{"formula": "VMoN2", "sg": "R-3m", "xc": "DFT-PBEsol", "volume of the conventional unit cell (hexagonal axes) [Å³]": 110.2, "number of formula units Z": 3}
{"formula": "hexagonal Sr2AgAu3Al6", "sg": "P-6m2", "xc": "DFT-HSE06", "volume of the conventional unit cell [Å³]": 240.9, "number of atoms in the cell": 12}
{"formula": "orthorhombic Rb2LiNd(BO3)2", "sg": "Pbcm", "xc": "DFT-r2SCAN", "volume of the conventional unit cell (Z = 4) [Å³]": 698.9}
{"formula": "tetragonal MgFe2Rh4Al", "sg": "P4/mmm", "xc": "DFT-r2SCAN", "volume of the conventional unit cell [Å³]": 108.6, "number of formula units Z": 1}
{"formula": "Pb2CdSnTe4", "sg": "R-3m", "xc": "DFT-HSE06", "volume of the conventional unit cell (hexagonal axes, Z = 3) [Å³]": 774.0}
{"formula": "cubic Ca3CdF8", "sg": "Pm-3m", "xc": "BEEF-vdW", "volume of the conventional unit cell (12 atoms) [Å³]": 172.1}
{"formula": "hexagonal Ga4Se3S", "sg": "P6_3mc", "xc": "r²SCAN+rVV10", "volume of the conventional unit cell [Å³]": 380.8, "number of formula units Z": 2}
{"formula": "MgSc2WTe6", "sg": "C2/m", "xc": "r²SCAN+rVV10", "volume of the conventional unit cell [Å³]": 1149, "number of formula units Z": 4}